InSb2S4Cl (C2/m), oxygen substituting for chlorine, optimal growth conditions for forming the defect by r²SCAN+rVV10 with HSE06 band edges => formation energy in the 0 charge state with the Fermi level at the valence band maximum 1.91 eV, formation energy in the -1 charge state with the Fermi level at the valence band maximum 1.92 eV
SiO2 (I-42d), P on Si's site, in the growth that favours it most by r²SCAN with HSE06 band edges (remark: further charges may be stable) => formation energy in the +1 charge state with the Fermi level at the valence band maximum -3.59 eV, formation energy in the 0 charge state with the Fermi level at the valence band maximum 2.77 eV, formation energy in the -1 charge state with the Fermi level at the valence band maximum 8.99 eV